crystal & space group & method & atomic volume [Å³/atom] \\
\hline
BeZnO2 & I-42d & MACE-MPA-0 (machine-learned potential) & 9 \\
Sc4S3Te3 & Cm & rev-vdW-DF2 & 25 \\
YbTcIrSi2 & I-4m2 & r2SCAN & 17 \\
Bi2Nb3Se6 & P6_3/mcm & r2SCAN+rVV10 & 25 \\